Computed values

K3CeSn2Se6 (C2/m), 119Sn Mössbauer spectroscopy; r2SCAN+rVV10; isomer shift against CaSnO3 or SnO2 (Sn) 3.24 mm/s; quadrupole splitting (Sn) 0.02 mm/s; field gradient Vzz (Sn) -0.26 ×10²¹ V/m²; field gradient's asymmetry (Sn) 0.04
TiCoPdSn (F-43m), 119Sn Mössbauer spectroscopy; r²SCAN; isomer shift against CaSnO3 or SnO2 (Sn) 1.24 mm/s; quadrupole splitting (Sn) 0.08 mm/s; field gradient Vzz (Sn) -0.99 ×10²¹ V/m²; field gradient's asymmetry (Sn) 0.00
Ga4SnO8 (C2/m), 119Sn Mössbauer spectrum; r²SCAN; isomer shift against CaSnO3 or SnO2 (Sn) 0.08 mm/s; quadrupole splitting (Sn) 0.71 mm/s; field gradient Vzz (Sn) -8.01 ×10²¹ V/m²; field gradient's asymmetry (Sn) 0.63
Pd3InSn2 (Cmcm), 119Sn Mössbauer spectroscopy; r²SCAN; isomer shift against CaSnO3 or SnO2 (Sn) 1.98 mm/s; quadrupole splitting (Sn) -0.63 mm/s; field gradient Vzz (Sn) 7.38 ×10²¹ V/m²; field gradient's asymmetry (Sn) 0.43
Ag2Au9Sn (P4/mmm), 119Sn Mössbauer spectroscopy; r²SCAN; isomer shift against CaSnO3 or SnO2 (Sn) 2.24 mm/s; quadrupole splitting (Sn) -0.18 mm/s; field gradient Vzz (Sn) 2.17 ×10²¹ V/m²; field gradient's asymmetry (Sn) 0.00
RbCdSnCl5 (C2/c), 119Sn Mössbauer spectroscopy; r2SCAN+rVV10; isomer shift against CaSnO3 or SnO2 (Sn) 4.36 mm/s; quadrupole splitting (Sn) 0.73 mm/s; field gradient Vzz (Sn) -8.76 ×10²¹ V/m²; field gradient's asymmetry (Sn) 0.06
Sc3Ru2Sn (P4/mmm), 119Sn Mössbauer spectroscopy; r²SCAN; isomer shift against CaSnO3 or SnO2 (Sn) 1.89 mm/s; quadrupole splitting (Sn) 0.55 mm/s; field gradient Vzz (Sn) -6.59 ×10²¹ V/m²; field gradient's asymmetry (Sn) 0.00
Sn3Sb4 (P-43m), 119Sn Mössbauer spectrum; r2SCAN+rVV10; isomer shift against CaSnO3 or SnO2 (Sn) 2.03 mm/s; quadrupole splitting (Sn) -0.10 mm/s; field gradient Vzz (Sn) 1.24 ×10²¹ V/m²; field gradient's asymmetry (Sn) 0.00